Computed values

compound  space group  functional  result
Sc2TiZnN  P4/mmm  PET-OMat-S (machine-learned potential)  cell volume (5 atoms) 79.72 Å³
PbCdSTe  P3m1  PBEsol+D3(BJ)  unit cell volume 127.0 Å³; number of formula units Z 1; volume per atom 31.75 Å³
gray As  -  LDA  conventional cell volume (hexagonal axes) 122.2 Å³; number of atoms in the cell 6; volume per atom 20.37 Å³
B2 Cr1 Fe1 O6  R-3, No. 148  r²SCAN+U  volume of the unit cell (hexagonal axes) 264.9 Å³; number of atoms in the cell 30
NbCoSi (niobium cobalt silicide)  Pnma, No. 62  r²SCAN  unit-cell volume (12 atoms) 158.2 Å³
SrMgO2 (strontium magnesium oxide)  P3_121, No. 152  HSE06  volume of the unit cell 183.3 Å³; number of formula units Z 3
MgZn2O3 (magnesium zinc oxide)  P6_3mc, No. 186  PBE  volume of the unit cell 147.4 Å³; number of formula units Z 2; volume per atom 12.28 Å³
In4Se3  Pnnm  r²SCAN+D3  volume of the conventional unit cell 777.6 Å³; number of formula units Z 4
TiTaNi2Al2Si2  Pmm2  HSE12  cell volume 110.4 Å³; number of atoms in the cell 8; volume per atom 13.80 Å³
intermetallic Ru2NbAl  Fm-3m, No. 225  r²SCAN  unit cell volume 233.1 Å³; number of formula units Z 4; volume per atom 14.57 Å³
Sc3S2 (scandium sulfide)  R-3m, No. 166  r²SCAN  cell volume (hexagonal axes) 295.9 Å³; number of atoms in the cell 15
CrNbN2  Cm  PBEsol  cell volume V (8 atoms) 76.51 Å³; volume per atom 9.564 Å³